With DFT (r2SCAN), we obtain for V2Fe3 (I4/mmm) an energy above hull of 25 meV/atom, a cohesive energy of 4.76 eV/atom, a states at Fermi level of 0.60 per eV per atom, an unenhanced Sommerfeld coefficient of 7.05 mJ/(mol K²) and a density of 7.19 g/cm³. Calculations on hexagonal Hf6FeSi2 (P-62m) with DFT (r2SCAN) yield an energy above hull of 109 meV/atom, a cohesive energy of 6.26 eV/atom, a states at Fermi level of 0.76 per eV per atom, an unenhanced Sommerfeld coefficient of 16.02 mJ/(mol K²), a density of 11.7 g/cm³ and a formation energy with spin-orbit coupling of -0.466 eV/atom. With DFT (r2SCAN), we obtain for orthorhombic CaAg3Ge2 (Immm) an energy above hull of 127 meV/atom, a cohesive energy of 3.23 eV/atom, a states at Fermi level of 0.38 per eV per atom, an unenhanced Sommerfeld coefficient of 5.28 mJ/(mol K²) and a density of 7.08 g/cm³. With DFT (r2SCAN), we obtain for orthorhombic Mg3AgGa4 (Immm) an energy above hull of 97 meV/atom, a cohesive energy of 2.49 eV/atom, a states at Fermi level of 0.29 per eV per atom, an unenhanced Sommerfeld coefficient of 5.52 mJ/(mol K²) and a density of 5.07 g/cm³. Calculations on Ni2AlSi3 (C2221) with DFT (r2SCAN) yield an energy above hull of 59 meV/atom, a cohesive energy of 4.90 eV/atom, a states at Fermi level of 0.16 per eV per atom, an unenhanced Sommerfeld coefficient of 2.28 mJ/(mol K²) and a density of 4.90 g/cm³. With DFT (r2SCAN), we obtain for cubic WFe2 (Fd-3m) an energy above hull of 141 meV/atom, a cohesive energy of 5.62 eV/atom, a states at Fermi level of 0.94 per eV per atom, an unenhanced Sommerfeld coefficient of 6.63 mJ/(mol K²), a density of 12.76 g/cm³ and a formation energy with spin-orbit coupling of 0.148 eV/atom. Calculations on orthorhombic Ag2ScF6 (Pnnm) with DFT (r2SCAN) yield an energy above hull of 69 meV/atom, a cohesive energy of 4.20 eV/atom, a states at Fermi level of 0.10 per eV per atom, an unenhanced Sommerfeld coefficient of 2.16 mJ/(mol K²) and a density of 4.27 g/cm³. With DFT (r2SCAN), we obtain for tetragonal Na2CrVN4 (I-4) an energy above hull of 64 meV/atom, a cohesive energy of 4.36 eV/atom, a states at Fermi level of 0.19 per eV per atom, an unenhanced Sommerfeld coefficient of 3.60 mJ/(mol K²) and a density of 3.19 g/cm³. With DFT (r2SCAN), we obtain for orthorhombic PbY2IrO8 (Cmmm) an energy above hull of 82 meV/atom, a cohesive energy of 5.47 eV/atom, a states at Fermi level of 0.26 per eV per atom, an unenhanced Sommerfeld coefficient of 7.4 mJ/(mol K²), a density of 7.08 g/cm³ and a formation energy with spin-orbit coupling of -2.049 eV/atom. Calculations on orthorhombic VCoRuRh (Pmmm) with DFT (r2SCAN) yield an energy above hull of 81 meV/atom, a cohesive energy of 5.47 eV/atom, a states at Fermi level of 0.76 per eV per atom, an unenhanced Sommerfeld coefficient of 7.12 mJ/(mol K²) and a density of 10.26 g/cm³. With DFT (r2SCAN), we obtain for Sr2Zn6Sn3 (P-62m) an energy above hull of 59 meV/atom, a cohesive energy of 2.34 eV/atom, a states at Fermi level of 0.20 per eV per atom, an unenhanced Sommerfeld coefficient of 5.1 mJ/(mol K²), a density of 6.07 g/cm³ and a formation energy with spin-orbit coupling of -0.322 eV/atom. Calculations on rhombohedral NiMnTe3 (R-3) with DFT (r2SCAN) yield an energy above hull of 124 meV/atom, a cohesive energy of 3.19 eV/atom, a states at Fermi level of 0.61 per eV per atom, an unenhanced Sommerfeld coefficient of 7.25 mJ/(mol K²), a density of 6.92 g/cm³ and a formation energy with spin-orbit coupling of -0.254 eV/atom. Calculations on tetragonal HoNi10Si2 (P4/nmm) with DFT (r2SCAN) yield an energy above hull of 11 meV/atom, a states at Fermi level of 0.74 per eV per atom, an unenhanced Sommerfeld coefficient of 22.8 mJ/(mol K²), a density of 8.88 g/cm³ and a net moment without 4f moments of 0.00 μB per formula unit. With DFT (r2SCAN), we obtain for orthorhombic Ag8BSe6 (Pmn2_1) an energy above hull of 0.0 meV/atom, a cohesive energy of 3.10 eV/atom, a states at Fermi level of 0.55 per eV per atom, an unenhanced Sommerfeld coefficient of 19.7 mJ/(mol K²) and a density of 7.14 g/cm³. With DFT (r2SCAN), we obtain for monoclinic Ba2Mg5Zn4 (C2/m) an energy above hull of 54 meV/atom, a cohesive energy of 1.79 eV/atom, a states at Fermi level of 0.55 per eV per atom, an unenhanced Sommerfeld coefficient of 14.2 mJ/(mol K²) and a density of 3.68 g/cm³. With DFT (r2SCAN), we obtain for monoclinic Sr13Si14O (C2/m) an energy above hull of 6 meV/atom, a cohesive energy of 3.97 eV/atom, a states at Fermi level of 0.35 per eV per atom, an unenhanced Sommerfeld coefficient of 23.0 mJ/(mol K²) and a density of 3.50 g/cm³.